First-principles data

According to r2SCAN, Ba2ThPoO6 (R-3) has an average net Bader charge per Ba atom of 1.58 e, an average net Bader charge per Th atom of 2.67 e, an average net Bader charge per Po atom of 2.36 e and an average net Bader charge per O atom of -1.37 e.
According to r2SCAN, TaMnPt2 (P4/mmm) has an average net Bader charge per Ta atom of 1.42 e, an average net Bader charge per Mn atom of 0.60 e and an average net Bader charge per Pt atom of -1.01 e.
According to r2SCAN, SrNiRh (Imma) has an average net Bader charge per Sr atom of 1.24 e, an average net Bader charge per Ni atom of -0.36 e and an average net Bader charge per Rh atom of -0.88 e.
At the r2SCAN level, Rh3PdPt4 (I4/mmm) shows an average net Bader charge per Rh atom of 0.22 e, an average net Bader charge per Pd atom of 0.09 e and an average net Bader charge per Pt atom of -0.19 e.
According to r2SCAN, Ti6SiC4 (Cmcm) has an average net Bader charge per Ti atom of 1.56 e, an average net Bader charge per Si atom of -1.63 e and an average net Bader charge per C atom of -1.93 e.
At the r2SCAN level, Rb2KTlF4 (P2/m) shows an average net Bader charge per Rb atom of 0.88 e, an average net Bader charge per K atom of 0.88 e, an average net Bader charge per Tl atom of 0.82 e and an average net Bader charge per F atom of -0.86 e.
According to r2SCAN, Ti2In2C (R-3m) has an average net Bader charge per Ti atom of 1.48 e, an average net Bader charge per In atom of -0.40 e and an average net Bader charge per C atom of -2.15 e.
According to r2SCAN, YScIr (Pnma) has an average net Bader charge per Y atom of 1.59 e, an average net Bader charge per Sc atom of 1.42 e and an average net Bader charge per Ir atom of -3.00 e.
According to r2SCAN, L12 TaRh3 has an average net Bader charge per Ta atom of 1.59 e and an average net Bader charge per Rh atom of -0.53 e.
At the r2SCAN level, TaRhAu (Imm2) shows an average net Bader charge per Ta atom of 1.58 e, an average net Bader charge per Rh atom of -0.72 e and an average net Bader charge per Au atom of -0.86 e.
According to r2SCAN+rVV10, Li2TeO3 (C2/c) has an average net Bader charge per Li atom of 0.90 e, an average net Bader charge per Te atom of 2.28 e and an average net Bader charge per O atom of -1.36 e.
According to r2SCAN, Ba3Ag8Zn3 (Immm) has an average net Bader charge per Ba atom of 1.24 e, an average net Bader charge per Ag atom of -0.47 e and an average net Bader charge per Zn atom of 0.00 e.
At the r2SCAN level, TiIr2Ga2 (Pmmn) shows an average net Bader charge per Ti atom of 1.57 e, an average net Bader charge per Ir atom of -1.34 e and an average net Bader charge per Ga atom of 0.56 e.
At the r2SCAN level, ScHf3Zr2 (P-62m) shows an average net Bader charge per Sc atom of 1.22 e, an average net Bader charge per Hf atom of -0.40 e and an average net Bader charge per Zr atom of 0.00 e.
At the r2SCAN level, Ti6IrGa (Pm-3) shows an average net Bader charge per Ti atom of 0.79 e, an average net Bader charge per Ir atom of -2.96 e and an average net Bader charge per Ga atom of -1.77 e.
At the r2SCAN+rVV10 level, Cs2KCd2Cl7 (I4/mmm) shows an average net Bader charge per Cs atom of 0.87 e, an average net Bader charge per K atom of 0.90 e, an average net Bader charge per Cd atom of 1.23 e and an average net Bader charge per Cl atom of -0.73 e.
According to r2SCAN, RhCmO3 (Pnma) has an average net Bader charge per Rh atom of 1.31 e, a mean net Bader charge per curium atom of 2.13 e and an average net Bader charge per O atom of -1.14 e.
At the r2SCAN level, Sr2AgZn (P21/m) shows an average net Bader charge per Sr atom of 1.25 e, an average net Bader charge per Ag atom of -1.42 e and an average net Bader charge per Zn atom of -1.07 e.
According to r2SCAN+rVV10, NaYUS4 (Imma) has an average net Bader charge per Na atom of 0.86 e, an average net Bader charge per Y atom of 2.04 e, an average net Bader charge per U atom of 2.15 e and an average net Bader charge per S atom of -1.26 e.
According to r2SCAN+rVV10, RbKHI3 (Cmcm) has an average net Bader charge per Rb atom of 0.84 e, an average net Bader charge per K atom of 0.83 e, an average net Bader charge per H atom of 0.09 e and an average net Bader charge per I atom of -0.59 e.
According to r2SCAN, Y3Zn9Ge2 (Immm) has an average net Bader charge per Y atom of 1.63 e, an average net Bader charge per Zn atom of -0.37 e and an average net Bader charge per Ge atom of -0.80 e.
At the r2SCAN+rVV10 level, C11H9Cl2N3O4 (P-1) shows an average net Bader charge per C atom of 0.61 e, an average net Bader charge per H atom of 0.29 e, an average net Bader charge per O atom of -1.20 e, an average net Bader charge per N atom of -1.36 e and an average net Bader charge per Cl atom of -0.24 e.
At the r2SCAN+rVV10 level, Rb2CeAcTe4 (P2/m) shows an average net Bader charge per Rb atom of 0.78 e, an average net Bader charge per Ce atom of 1.74 e, an average net Bader charge per Ac atom of 1.92 e and an average net Bader charge per Te atom of -1.31 e.
At the r2SCAN level, VCr2Co5 (I4/mmm) shows an average net Bader charge per V atom of 1.02 e, an average net Bader charge per Cr atom of 0.48 e and an average net Bader charge per Co atom of -0.39 e.
At the r2SCAN+rVV10 level, Cs4USe4 (I-42m) shows an average net Bader charge per Cs atom of 0.78 e, an average net Bader charge per U atom of 1.79 e and an average net Bader charge per Se atom of -1.23 e.
At the r2SCAN level, Pd12SnBi3 (P4/mmm) shows an average net Bader charge per Pd atom of -0.23 e, an average net Bader charge per Sn atom of 0.86 e and an average net Bader charge per Bi atom of 0.65 e.
At the r2SCAN level, TiPt5Ga (P4/mmm) shows an average net Bader charge per Ti atom of 1.72 e, an average net Bader charge per Pt atom of -0.51 e and an average net Bader charge per Ga atom of 0.83 e.
At the r2SCAN level, Y5Ga6 (Cmmm) shows an average net Bader charge per Y atom of 1.58 e and an average net Bader charge per Ga atom of -1.32 e.
According to r2SCAN+rVV10, C9H8N4 (P42/n) has an average net Bader charge per C atom of 0.59 e, an average net Bader charge per H atom of 0.12 e and an average net Bader charge per N atom of -1.56 e.
At the r2SCAN level, Y2Co2Ga (Cmmm) shows an average net Bader charge per Y atom of 1.57 e, an average net Bader charge per Co atom of -0.99 e and an average net Bader charge per Ga atom of -1.17 e.
At the r2SCAN level, Sc4Rh2Ag (R-3m) shows an average net Bader charge per Sc atom of 1.49 e, an average net Bader charge per Rh atom of -2.39 e and an average net Bader charge per Ag atom of -1.19 e.
At the r2SCAN level, ScWC2 (R-3m) shows an average net Bader charge per Sc atom of 1.71 e, an average net Bader charge per W atom of 1.80 e and an average net Bader charge per C atom of -1.76 e.